DFT results

β-Si3N4, Li_i, at the defect's most favorable μ limit
functional: r2SCAN with HSE06 band edges
remark: further charges may be stable
formation energy (EF = Eg/2): 1.09 eV

tetragonal KBi4F13 [I-4], Mg_Bi, at the defect's most favorable μ limit
functional: r2SCAN with HSE06 band edges
remark: further charges may be stable
formation energy (EF = Eg/2): -0.39 eV

perovskite YGaO3 [Pnma], Zr on Y's site, in the growth that favours it most
functional: r2SCAN with HSE06 band edges
remark: further charges may be stable
formation energy (EF = Eg/2): 0.14 eV

monoclinic YMo2SbO9 [C2/c], Tb_Y, lattice site 4e (0, 0.13, 0.25), growth environment where the defect forms most readily
functional: r2SCAN with HSE06 band edges
formation energy (EF = Eg/2): 0.04 eV